DFT results

Q: What does r2SCAN give for Ag3Mg2SbO6 [P3112] (remark: signs depend on the cell's orientation)?
A: The r22 (electronic contribution) is 0.00 pm/V and the r41 (electronic contribution) is 0.00 pm/V.

Q: What does r2SCAN give for triclinic ordered Hf0.25Zr0.75O2 [P1] (remark: signs depend on the cell's orientation)?
A: The r32 (electronic contribution) is 0.92 pm/V, the r22 (electronic contribution) is -1.51 pm/V, the r12 (electronic contribution) is 0.47 pm/V, the r43 (electronic contribution) is 0.91 pm/V, the r61 (electronic contribution) is 0.50 pm/V and the r33 (electronic contribution) is -0.03 pm/V.

Q: What does r2SCAN and r2SCAN+rVV10 give for triclinic ordered InTe0.5S2.5 [P1] (remark: signs depend on the cell's orientation)?
A: The r13 (electronic contribution) is 1.52 pm/V, the r31 (electronic contribution) is 1.33 pm/V, the r53 (electronic contribution) is 1.48 pm/V, the r33 (electronic contribution) is -0.77 pm/V, the r11 (electronic contribution) is 1.14 pm/V and the r23 (electronic contribution) is 1.02 pm/V.

Q: What does r2SCAN and r2SCAN+rVV10 give for AgBiSeS [P63mc] (remark: signs depend on the cell's orientation)?
A: The r51 (electronic contribution) is 2.79 pm/V, the r33 (electronic contribution) is -1.49 pm/V and the r13 (electronic contribution) is 1.80 pm/V.

Q: What does r2SCAN give for trigonal AlF6LiMg [P321] (remark: signs depend on the cell's orientation)?
A: The r41 (electronic contribution) is 0.00 pm/V and the r11 (electronic contribution) is -0.02 pm/V.

Task: estimate the r2SCAN and r2SCAN+rVV10 result for monoclinic CaS4Sb2 [C2] (remark: signs depend on the cell's orientation).
Answer: r63 (electronic contribution) 0.39 pm/V, r41 (electronic contribution) 0.40 pm/V, r22 (electronic contribution) -0.97 pm/V, r32 (electronic contribution) 0.44 pm/V, r12 (electronic contribution) -0.40 pm/V and r61 (electronic contribution) -0.56 pm/V

Q: What does r2SCAN give for SrAg2GeSeS3 [P1] (remark: signs depend on the cell's orientation)?
A: The r43 (electronic contribution) is 0.87 pm/V, the r11 (electronic contribution) is -1.12 pm/V, the r53 (electronic contribution) is 0.42 pm/V, the r22 (electronic contribution) is -0.66 pm/V, the r21 (electronic contribution) is 0.47 pm/V and the r62 (electronic contribution) is 0.41 pm/V.

Task: estimate the r2SCAN and r2SCAN+U result for majindeite (Mg2Mo3O8) (remark: signs depend on the cell's orientation).
Answer: r33 (electronic contribution) 8.88 pm/V, r51 (electronic contribution) -1.50 pm/V and r13 (electronic contribution) -0.60 pm/V

Task: estimate the r2SCAN and r2SCAN+rVV10 result for CaCl2·6H2O [P321] (remark: signs depend on the cell's orientation).
Answer: r41 (electronic contribution) 0.00 pm/V and r11 (electronic contribution) -0.11 pm/V

Task: estimate the r2SCAN result for cation-ordered rock-salt lithium orthoniobate (remark: signs depend on the cell's orientation).
Answer: r41 (electronic contribution) -0.19 pm/V

Task: estimate the r2SCAN result for orthorhombic CuS2Y [P212121] (remark: signs depend on the cell's orientation).
Answer: r63 (electronic contribution) -0.20 pm/V, r52 (electronic contribution) -0.20 pm/V and r41 (electronic contribution) -0.17 pm/V

Task: estimate the r2SCAN and r2SCAN+rVV10 result for BaSrMgAs2 [Cmc21] (remark: signs depend on the cell's orientation).
Answer: r33 (electronic contribution) 1.45 pm/V, r42 (electronic contribution) -0.36 pm/V, r23 (electronic contribution) -0.36 pm/V, r13 (electronic contribution) -0.11 pm/V and r51 (electronic contribution) -0.11 pm/V

Task: estimate the r2SCAN result for hexagonal Ca3GaNa3P4 [P63mc] (remark: signs depend on the cell's orientation).
Answer: r13 (electronic contribution) 1.41 pm/V, r33 (electronic contribution) -1.89 pm/V and r51 (electronic contribution) 1.28 pm/V

Task: estimate the r2SCAN result for Ag3NSeO3 [R3c] (remark: signs depend on the cell's orientation).
Answer: r33 (electronic contribution) 0.46 pm/V, r13 (electronic contribution) 0.90 pm/V, r22 (electronic contribution) -2.20 pm/V and r51 (electronic contribution) 0.88 pm/V

Task: estimate the r2SCAN result for cubic AuInTi [F-43m] (remark: signs depend on the cell's orientation).
Answer: r41 (electronic contribution) -0.07 pm/V

Task: estimate the r2SCAN result for hexagonal OSeSrZn [P63mc] (remark: signs depend on the cell's orientation).
Answer: r33 (electronic contribution) 1.25 pm/V, r51 (electronic contribution) 0.16 pm/V and r13 (electronic contribution) 0.13 pm/V

Q: What does r2SCAN give for monoclinic Ba2FNbO9P2 [P21] (remark: signs depend on the cell's orientation)?
A: The r22 (electronic contribution) is -0.41 pm/V, the r12 (electronic contribution) is 0.26 pm/V, the r43 (electronic contribution) is -0.15 pm/V, the r32 (electronic contribution) is -0.15 pm/V, the r61 (electronic contribution) is 0.25 pm/V and the r63 (electronic contribution) is -0.05 pm/V.

Q: What does r2SCAN give for monoclinic AgAsO2 [C2] (remark: signs depend on the cell's orientation)?
A: The r12 (electronic contribution) is -0.50 pm/V, the r52 (electronic contribution) is -0.23 pm/V, the r43 (electronic contribution) is -0.40 pm/V, the r22 (electronic contribution) is -0.32 pm/V, the r61 (electronic contribution) is -0.55 pm/V and the r63 (electronic contribution) is -0.26 pm/V.

Task: estimate the r2SCAN result for orthorhombic B3Ba5ClO9 [C2221] (remark: signs depend on the cell's orientation).
Answer: r63 (electronic contribution) 0.24 pm/V, r52 (electronic contribution) 0.24 pm/V and r41 (electronic contribution) 0.25 pm/V

Task: estimate the r2SCAN result for ZnO [P3m1] (remark: signs depend on the cell's orientation).
Answer: r33 (electronic contribution) 4.82 pm/V, r13 (electronic contribution) -2.08 pm/V, r51 (electronic contribution) -2.06 pm/V and r22 (electronic contribution) 0.00 pm/V

Task: estimate the r2SCAN and r2SCAN+rVV10 result for orthorhombic silicon monoselenide [Cmc21] (remark: signs depend on the cell's orientation).
Answer: r33 (electronic contribution) 70.6 pm/V, r23 (electronic contribution) 1.23 pm/V, r51 (electronic contribution) 2.30 pm/V, r13 (electronic contribution) 2.42 pm/V and r42 (electronic contribution) 0.83 pm/V

Task: estimate the r2SCAN result for orthorhombic O5SnSr2Zn [Cmc21] (remark: signs depend on the cell's orientation).
Answer: r23 (electronic contribution) -0.18 pm/V, r33 (electronic contribution) 0.05 pm/V, r13 (electronic contribution) 0.14 pm/V, r42 (electronic contribution) -0.20 pm/V and r51 (electronic contribution) 0.15 pm/V

Q: What does r2SCAN give for monoclinic CASN [P21] (remark: signs depend on the cell's orientation)?
A: The r22 (electronic contribution) is 0.42 pm/V, the r12 (electronic contribution) is -0.23 pm/V, the r61 (electronic contribution) is -0.23 pm/V, the r52 (electronic contribution) is 0.10 pm/V, the r41 (electronic contribution) is 0.10 pm/V and the r43 (electronic contribution) is -0.24 pm/V.

Task: estimate the r2SCAN result for half-Heusler PtSnTi (remark: signs depend on the cell's orientation).
Answer: r41 (electronic contribution) -0.56 pm/V